First-principles data

## USb in Pm-3m
DFT-PBEsol results
magnetic moment: 2.81 μB per formula unit

## Co2PtNi6 in C2/m
BEEF-vdW results
magnetic moment: 7.62 μB per formula unit

## Mn1 Ni3 O6 in R3
r2SCANh results
magnetic moment: 1.0 μB per formula unit

## Heusler Pd2TiAl in Fm-3m
DFT-r2SCAN results
magnetic moment: 0.00 μB per formula unit